Calculated properties

TiV2Sb (space group Ama2)
functional: r2SCAN meta-GGA
Ti 3d PDOS at EF (states/eV/Ti atom): 1.23
V 3d PDOS at EF (states/eV/V atom): 1.30
Sb 5s PDOS at EF (states/eV/Sb atom): 0.010
Sb 5p PDOS at EF (states/eV/Sb atom): 0.096

CsRbHfWB₂O₉ (space group P2₁), compare: mixture
functional: DFT (PBEsol)
DFT energy gap at the PBEsol level: 3.99 eV